First-principles data

AlB2-type scandium diboride, (10-11) slab by DFT-r2SCAN (remark: on (10−11), C next to Sc, H to B and Sc) -> barrier to splitting adsorbed CH4 in r2SCAN 0.76 eV, barrier to splitting gaseous CH4 in r2SCAN 0.607 eV, energy of CH4's fragments side by side in r2SCAN -0.04 eV, transition-state energy for splitting CH4 in r2SCAN 0.61 eV